## AuPdTiZn (F-43m, No. 216)
DFT-r2SCAN results
remark: metallic, and in good metals electrons carry most of the heat
bulk over shear modulus: 5.75
longitudinal sound speed: 4.20 km/s
transverse sound speed: 1.58 km/s
mean sound speed: 1.79 km/s
Debye temperature: 214 K
minimum lattice thermal conductivity: 0.66 W/(m K)

## B3Fe2 (P63/mmc, No. 194)
DFT-r2SCAN results
remark: metallic, and in good metals electrons carry most of the heat
bulk over shear modulus: 1.67
longitudinal sound speed: 9.19 km/s
transverse sound speed: 5.30 km/s
mean sound speed: 5.88 km/s
Debye temperature: 885 K
minimum lattice thermal conductivity: 2.8 W/(m K)

## Ca2MnTaO6 (P21/m)
r²SCAN+U results
bulk over shear modulus: 1.87
longitudinal sound speed: 6.86 km/s
transverse sound speed: 3.84 km/s
mean sound speed: 4.27 km/s
Debye temperature: 559 K
minimum lattice thermal conductivity: 1.6 W/(m K)

## BiCaSe4Y (P2/m, No. 10)
r²SCAN+rVV10 results
bulk over shear modulus: 1.56
longitudinal sound speed: 3.92 km/s
transverse sound speed: 2.30 km/s
mean sound speed: 2.55 km/s
Debye temperature: 249 K
minimum lattice thermal conductivity: 0.51 W/(m K)

## Al3Ti4Zn (P4/mmm, No. 123)
DFT-r2SCAN results
remark: metallic, and in good metals electrons carry most of the heat
bulk over shear modulus: 1.55
longitudinal sound speed: 7.07 km/s
transverse sound speed: 4.16 km/s
mean sound speed: 4.61 km/s
Debye temperature: 546 K
minimum lattice thermal conductivity: 1.4 W/(m K)

## Mn5O15Sr6 (R32, No. 155)
r²SCAN+U results
bulk over shear modulus: 2.02
longitudinal sound speed: 5.97 km/s
transverse sound speed: 3.26 km/s
mean sound speed: 3.64 km/s
Debye temperature: 462 K
minimum lattice thermal conductivity: 1.3 W/(m K)

## BaBiCdF (P4/nmm, No. 129)
r²SCAN+rVV10 results
bulk over shear modulus: 2.02
longitudinal sound speed: 3.06 km/s
transverse sound speed: 1.67 km/s
mean sound speed: 1.87 km/s
Debye temperature: 187 K
minimum lattice thermal conductivity: 0.40 W/(m K)

## La4ScZn5 (P4/mmm, No. 123)
DFT-r2SCAN results
remark: metallic, and in good metals electrons carry most of the heat
bulk over shear modulus: 2.27
longitudinal sound speed: 3.65 km/s
transverse sound speed: 1.92 km/s
mean sound speed: 2.15 km/s
Debye temperature: 220 K
minimum lattice thermal conductivity: 0.49 W/(m K)

## TaIr2 (I41/amd)
DFT-r2SCAN results
remark: metallic, and in good metals electrons carry most of the heat
bulk over shear modulus: 2.19
longitudinal sound speed: 5.03 km/s
transverse sound speed: 2.68 km/s
mean sound speed: 3.00 km/s
Debye temperature: 360 K
minimum lattice thermal conductivity: 0.94 W/(m K)

## RbSr2Nb3O10 (P4/mmm)
DFT-r2SCAN results
bulk over shear modulus: 3.05
longitudinal sound speed: 5.40 km/s
transverse sound speed: 2.58 km/s
mean sound speed: 2.90 km/s
Debye temperature: 352 K
minimum lattice thermal conductivity: 0.98 W/(m K)

## Ca4NTe2 (I4/mmm, No. 139)
r²SCAN+rVV10 results
remark: metallic, and in good metals electrons carry most of the heat
bulk over shear modulus: 1.96
longitudinal sound speed: 4.52 km/s
transverse sound speed: 2.49 km/s
mean sound speed: 2.78 km/s
Debye temperature: 281 K
minimum lattice thermal conductivity: 0.61 W/(m K)

## BaMgSi (P4/nmm)
DFT-r2SCAN results
remark: metallic, and in good metals electrons carry most of the heat
bulk over shear modulus: 1.42
longitudinal sound speed: 4.35 km/s
transverse sound speed: 2.63 km/s
mean sound speed: 2.90 km/s
Debye temperature: 283 K
minimum lattice thermal conductivity: 0.57 W/(m K)

## Ge2HfTa2Zr (I4mm, No. 107)
DFT-r2SCAN results
remark: metallic, and in good metals electrons carry most of the heat
bulk over shear modulus: 2.18
longitudinal sound speed: 4.75 km/s
transverse sound speed: 2.54 km/s
mean sound speed: 2.83 km/s
Debye temperature: 319 K
minimum lattice thermal conductivity: 0.78 W/(m K)

## PdPt5 (Cmmm, No. 65)
DFT-r2SCAN results
remark: metallic, and in good metals electrons carry most of the heat
bulk over shear modulus: 4.75
longitudinal sound speed: 4.05 km/s
transverse sound speed: 1.64 km/s
mean sound speed: 1.86 km/s
Debye temperature: 222 K
minimum lattice thermal conductivity: 0.66 W/(m K)